Crystal  Symmetry  Method  Volume of the unit cell [Å³]  Number of formula units Z  Volume per atom [Å³]
HfGe  Cmcm  DFT (r2SCAN)  144.9  4  18.11